| Compound | Space group | Functional | K/μ | v_l [km s⁻¹] | Transverse acoustic velocity [km s⁻¹] | Average sound velocity [km s⁻¹] | T_D [K] | Amorphous limit of the lattice thermal conductivity [W/(m K)] |
|---|---|---|---|---|---|---|---|---|
| Cs3ZnH5 | I4/mcm | r²SCAN | 1.54 | 2.60 | 1.53 | 1.70 | 178 | 0.39 |